DFT results

compound & symmetry & functional & remark & result \\
\hline
NbAg₃Te₂S₂ & Cmm2, orthorhombic & r²SCAN+rVV10 shifted to the HSE06 gap & - & calculated absorption onset energy minus bandgap 0.46 eV; direct absorption edge (α = 10 μm⁻¹) 2.58 eV; absorption coefficient at 589 nm from direct transitions 0.00 per μm; η_max of an ideal 0.5 μm thick solar cell (direct transitions only) 13.6 % \\
CsPaMoO6 & Imma & r²SCAN shifted to the HSE06 gap & - & calculated absorption onset energy minus bandgap 0.53 eV; direct absorption edge (α = 10 μm⁻¹) 3.55 eV; absorption coefficient at 589 nm from direct transitions 0.00 per μm; η_max of an ideal 0.5 μm thick solar cell (direct transitions only) 4.0 % \\
chalcopyrite AlGaP₂ & - & r²SCAN shifted to the HSE06 gap & - & calculated absorption onset energy minus bandgap 1.09 eV; direct absorption edge (α = 10 μm⁻¹) 3.75 eV; absorption coefficient at 589 nm from direct transitions 0.00 per μm; η_max of an ideal 0.5 μm thick solar cell (direct transitions only) 1.3 % \\
YTbSm₂N₄ & P2/m, monoclinic & r²SCAN shifted to the HSE06 gap & 4f levels left out & calculated absorption onset energy minus bandgap 0.21 eV; direct absorption edge (α = 10 μm⁻¹) 1.13 eV; absorption coefficient at 589 nm from direct transitions 22 per μm; η_max of an ideal 0.5 μm thick solar cell (direct transitions only) 22.5 % \\
BiLiSe₂ & R3̄m, rhombohedral & r²SCAN shifted to the HSE06 gap+SOC & - & calculated absorption onset energy minus bandgap 0.13 eV; direct absorption edge (α = 10 μm⁻¹) 1.72 eV; absorption coefficient at 589 nm from direct transitions 19 per μm; η_max of an ideal 0.5 μm thick solar cell (direct transitions only) 25.4 % \\
K3OCl & Pnma & r²SCAN+rVV10 shifted to the HSE06 gap & - & calculated absorption onset energy minus bandgap 0.05 eV; direct absorption edge (α = 10 μm⁻¹) 5.06 eV; absorption coefficient at 589 nm from direct transitions 0.00 per μm; η_max of an ideal 0.5 μm thick solar cell (direct transitions only) 12.5 % \\
CdHg₂MgS₄ & I4̄2m, tetragonal & r²SCAN+rVV10 shifted to the HSE06 gap & - & calculated absorption onset energy minus bandgap 0.03 eV; direct absorption edge (α = 10 μm⁻¹) 2.95 eV; absorption coefficient at 589 nm from direct transitions 5.0 per μm; η_max of an ideal 0.5 μm thick solar cell (direct transitions only) 27.0 % \\
IrAlBiO₆ & P3̄1c, trigonal & r²SCAN shifted to the HSE06 gap & - & calculated absorption onset energy minus bandgap 0.21 eV; direct absorption edge (α = 10 μm⁻¹) 1.06 eV; absorption coefficient at 589 nm from direct transitions 34 per μm; η_max of an ideal 0.5 μm thick solar cell (direct transitions only) 18.6 % \\
Sn₄SiSe₆ & Cc, monoclinic & r²SCAN+rVV10 shifted to the HSE06 gap & - & calculated absorption onset energy minus bandgap 0.07 eV; direct absorption edge (α = 10 μm⁻¹) 1.67 eV; absorption coefficient at 589 nm from direct transitions 27 per μm; η_max of an ideal 0.5 μm thick solar cell (direct transitions only) 28.6 % \\
BaTeS₃ & Pna2₁, orthorhombic & r²SCAN+rVV10 shifted to the HSE06 gap & - & calculated absorption onset energy minus bandgap 0.10 eV; direct absorption edge (α = 10 μm⁻¹) 2.51 eV; absorption coefficient at 589 nm from direct transitions 1.0 per μm; η_max of an ideal 0.5 μm thick solar cell (direct transitions only) 20.3 % \\
CoLuO₂ & R3̄m, rhombohedral & r²SCAN+U shifted to the HSE06 gap & - & calculated absorption onset energy minus bandgap 0.00 eV; direct absorption edge (α = 10 μm⁻¹) 2.48 eV; η_max of an ideal 0.5 μm thick solar cell (direct transitions only) 23.3 % \\
ZnCa₂P₂ & Cmc2₁, orthorhombic & r²SCAN shifted to the HSE06 gap & - & calculated absorption onset energy minus bandgap 0.43 eV; direct absorption edge (α = 10 μm⁻¹) 2.83 eV; absorption coefficient at 589 nm from direct transitions 0.57 per μm; η_max of an ideal 0.5 μm thick solar cell (direct transitions only) 15.5 % \\
BiPm₂Na₃Te₆ & C2/m, monoclinic & r²SCAN+rVV10 shifted to the HSE06 gap & 4f levels left out & calculated absorption onset energy minus bandgap 0.35 eV; direct absorption edge (α = 10 μm⁻¹) 2.80 eV; absorption coefficient at 589 nm from direct transitions 0.00 per μm; η_max of an ideal 0.5 μm thick solar cell (direct transitions only) 7.4 % \\
C₂₂H₃₂S₄ & P1̄, triclinic & r²SCAN+rVV10 shifted to the HSE06 gap & - & calculated absorption onset energy minus bandgap 0.14 eV; direct absorption edge (α = 10 μm⁻¹) 3.21 eV; absorption coefficient at 589 nm from direct transitions 0.00 per μm; η_max of an ideal 0.5 μm thick solar cell (direct transitions only) 7.5 % \\
CuScSnS3 & P21/m & r²SCAN shifted to the HSE06 gap & - & calculated absorption onset energy minus bandgap 0.71 eV; direct absorption edge (α = 10 μm⁻¹) 2.93 eV; absorption coefficient at 589 nm from direct transitions 0.053 per μm; η_max of an ideal 0.5 μm thick solar cell (direct transitions only) 11.0 % \\
AgCu2NbSe4 & P-42m & r²SCAN+rVV10 shifted to the HSE06 gap & - & calculated absorption onset energy minus bandgap 0.74 eV; direct absorption edge (α = 10 μm⁻¹) 2.94 eV; absorption coefficient at 589 nm from direct transitions 0.00 per μm; η_max of an ideal 0.5 μm thick solar cell (direct transitions only) 5.6 % \\
Zn₂HgMgSe₄ & I4̄2m, tetragonal & r²SCAN+rVV10 shifted to the HSE06 gap & - & calculated absorption onset energy minus bandgap 0.04 eV; direct absorption edge (α = 10 μm⁻¹) 3.14 eV; absorption coefficient at 589 nm from direct transitions 2.1 per μm; η_max of an ideal 0.5 μm thick solar cell (direct transitions only) 21.6 % \\
LaAsTe & Pnma, orthorhombic & r²SCAN+rVV10 shifted to the HSE06 gap & - & calculated absorption onset energy minus bandgap 0.07 eV; direct absorption edge (α = 10 μm⁻¹) 1.62 eV; absorption coefficient at 589 nm from direct transitions 25 per μm; η_max of an ideal 0.5 μm thick solar cell (direct transitions only) 11.2 % \\
OsPuMg₂O₈ & Cmmm, orthorhombic & r²SCAN shifted to the HSE06 gap & - & calculated absorption onset energy minus bandgap 0.34 eV; direct absorption edge (α = 10 μm⁻¹) 2.09 eV; absorption coefficient at 589 nm from direct transitions 11 per μm; η_max of an ideal 0.5 μm thick solar cell (direct transitions only) 23.2 % \\
Bi2GeTe4 & R-3m & r²SCAN+rVV10 shifted to the HSE06 gap & - & calculated absorption onset energy minus bandgap 0.08 eV; direct absorption edge (α = 10 μm⁻¹) 1.37 eV; absorption coefficient at 589 nm from direct transitions 130 per μm; η_max of an ideal 0.5 μm thick solar cell (direct transitions only) 29.4 % \\
CdHgGeO₄ & Cmcm, orthorhombic & r²SCAN shifted to the HSE06 gap & - & calculated absorption onset energy minus bandgap 0.69 eV; direct absorption edge (α = 10 μm⁻¹) 3.58 eV; absorption coefficient at 589 nm from direct transitions 0.00 per μm; η_max of an ideal 0.5 μm thick solar cell (direct transitions only) 4.4 % \\
ReCs₂I₅Br & I4mm, tetragonal & r²SCAN+rVV10 shifted to the HSE06 gap & - & calculated absorption onset energy minus bandgap 0.29 eV; direct absorption edge (α = 10 μm⁻¹) 2.53 eV; absorption coefficient at 589 nm from direct transitions 0.00 per μm; η_max of an ideal 0.5 μm thick solar cell (direct transitions only) 14.2 % \\
USc₂Ag₂S₆ & C2/m, monoclinic & r²SCAN shifted to the HSE06 gap & - & calculated absorption onset energy minus bandgap 0.16 eV; direct absorption edge (α = 10 μm⁻¹) 3.58 eV; absorption coefficient at 589 nm from direct transitions 0.00 per μm; η_max of an ideal 0.5 μm thick solar cell (direct transitions only) 9.4 % \\
PtLiCl₄ & C2/c, monoclinic & r²SCAN+rVV10 shifted to the HSE06 gap & - & calculated absorption onset energy minus bandgap 0.03 eV; direct absorption edge (α = 10 μm⁻¹) 2.12 eV; η_max of an ideal 0.5 μm thick solar cell (direct transitions only) 13.1 % \\
PdRb₂I₃F & Amm2, orthorhombic & r²SCAN+rVV10 shifted to the HSE06 gap & - & calculated absorption onset energy minus bandgap 0.93 eV; direct absorption edge (α = 10 μm⁻¹) 2.59 eV; absorption coefficient at 589 nm from direct transitions 0.014 per μm; η_max of an ideal 0.5 μm thick solar cell (direct transitions only) 7.7 % \\
VLiRbCl₆ & P312, trigonal & r²SCAN+U+rVV10 shifted to the HSE06 gap & - & calculated absorption onset energy minus bandgap 0.01 eV; direct absorption edge (α = 10 μm⁻¹) 3.08 eV; absorption coefficient at 589 nm from direct transitions 0.00 per μm; η_max of an ideal 0.5 μm thick solar cell (direct transitions only) 10.3 % \\
VNaRb₂I₆ & C2/m, monoclinic & r²SCAN+U+rVV10 shifted to the HSE06 gap & - & calculated absorption onset energy minus bandgap 0.10 eV; direct absorption edge (α = 10 μm⁻¹) 2.87 eV; absorption coefficient at 589 nm from direct transitions 4.9 per μm; η_max of an ideal 0.5 μm thick solar cell (direct transitions only) 21.7 % \\
ZnBa₃Si₂ & P2₁/c, monoclinic & r²SCAN shifted to the HSE06 gap & - & calculated absorption onset energy minus bandgap 0.16 eV; direct absorption edge (α = 10 μm⁻¹) 1.29 eV; absorption coefficient at 589 nm from direct transitions 40 per μm; η_max of an ideal 0.5 μm thick solar cell (direct transitions only) 24.0 % \\
BiAuK₂ & Cmcm, orthorhombic & r²SCAN+rVV10 shifted to the HSE06 gap & - & calculated absorption onset energy minus bandgap 0.35 eV; direct absorption edge (α = 10 μm⁻¹) 2.10 eV; absorption coefficient at 589 nm from direct transitions 11 per μm; η_max of an ideal 0.5 μm thick solar cell (direct transitions only) 21.9 % \\
defect chalcopyrite CdIn2Te4 & I-4 & r²SCAN+rVV10 shifted to the HSE06 gap & - & calculated absorption onset energy minus bandgap 0.05 eV; direct absorption edge (α = 10 μm⁻¹) 2.52 eV; absorption coefficient at 589 nm from direct transitions 4.4 per μm; η_max of an ideal 0.5 μm thick solar cell (direct transitions only) 27.1 % \\
WTl₃I₂Br₆ & P1̄, triclinic & r²SCAN+U+rVV10 shifted to the HSE06 gap & - & calculated absorption onset energy minus bandgap 0.08 eV; direct absorption edge (α = 10 μm⁻¹) 1.62 eV; absorption coefficient at 589 nm from direct transitions 12 per μm; η_max of an ideal 0.5 μm thick solar cell (direct transitions only) 8.8 % \\